Calculated properties

Within r²SCAN+U, monoclinic V₂CrKO₇ in P2/c, #13 is found to have a free energy of adsorbed OH of 0.46 eV, an overpotential of oxygen evolution of 0.88 V and a free energy of the step from OH to O of 2.11 eV.